Computed values

Ga2 Mg2 S4 Se1 (space group P-3m1, trigonal), H_i defect, under the most favorable growth conditions for the defect by r2SCAN+rVV10 with HSE06 band edges => energy of defect formation with the Fermi level at the gap centre 1.44 eV